FeMn3O8 (R-3m) by r2SCAN+U+rVV10 => unit cell volume (hexagonal axes) 373.7 Å³, number of atoms in the cell 36, volume per atom 10.38 Å³
Ti4ZrN5 (I4/m) by DFT (r2SCAN) => unit cell volume 201.3 Å³, number of formula units Z 2
MnP-type NiSi (Pnma) by GFN1-xTB (tight binding) (remark: doubtful: it relaxed to a cell whose proportions differ from the given one's by over 8%) => unit cell volume 111.5 Å³, number of atoms in the cell 8, volume per atom 13.93 Å³
PdBa4 (P2/m) by DFT (r2SCAN) => unit cell volume 273.4 Å³, number of formula units Z 1, volume per atom 54.67 Å³
ZnPtBa (Cmcm) by PET-MAD-S 1.6 (machine-learned potential) => unit cell volume 309.5 Å³, number of atoms in the cell 12
Zr2SrBaO6 (Amm2) by MACE-MPA-0 (machine-learned potential) => cell volume V (20 atoms) 302.5 Å³, volume per atom 15.13 Å³
La3Rh2Si3 (Cmcm) by DFT (r2SCAN) => cell volume 716.5 Å³, number of atoms in the cell 32, volume per atom 22.39 Å³
NiSrO3 (P6_3mc) by DFT (PBEsol) => conventional cell volume (Z = 2) 118.7 Å³
IrNi2GaB (P4/mmm) by optB86b-vdW => unit cell volume (5 atoms) 59.69 Å³
Al3GaAu4Sr2 (P-4m2) by DFT (r2SCAN) => conventional cell volume 212.5 Å³, number of formula units Z 1
BiLaOS2 (Pmn2_1) by r2SCAN+D4 => unit cell volume 229.7 Å³, number of formula units Z 2, volume per atom 22.97 Å³
GaIn4N4As (I-4m2) by PET-MAD-S 1.6 (machine-learned potential) => volume of the unit cell 332.9 Å³, number of atoms in the cell 20
AlGaSe2 (C2/c) by r2SCAN+rVV10 => cell volume 1686 Å³, number of formula units Z 16
Zn3SiGe2P6 (C2) by hybrid DFT (HSE06) => unit-cell volume (Z = 2) 472.0 Å³
NiSrH6 (R-3m) by DFT (PBEsol) => volume of the conventional unit cell (hexagonal axes, Z = 3) 214.7 Å³
Au2Pd3Sr (P6/mmm) by DFT (LDA) => cell volume V 111.3 Å³, number of formula units Z 1
SnSrC (P4/nmm) by TM => cell volume V 135.2 Å³, number of atoms in the cell 6
SrNaB5O9 (P1) by r2SCAN+rVV10 => unit cell volume (Z = 1) 199.0 Å³
SnIn2ZnN4 (I-4) by N12 => unit cell volume 229.9 Å³, number of atoms in the cell 16
RbLiPb2Cl6 (P4/mmm) by DFT (LDA) => unit cell volume 331.1 Å³, number of formula units Z 1, volume per atom 33.11 Å³
CuTc3Ce2 (C2/m) by DFT (r2SCAN) => unit cell volume 214.7 Å³, number of formula units Z 2
Pb2AuGe2 (Aea2) by DFT (PBE) => cell volume 496.3 Å³, number of formula units Z 4
ordered Cd0.8Zn0.2Se (Cm) by PW91 => conventional cell volume 576.6 Å³, number of atoms in the cell 20
SrGeO3 (R-3) by DFT (r2SCAN) => unit cell volume (hexagonal axes, 30 atoms) 382.8 Å³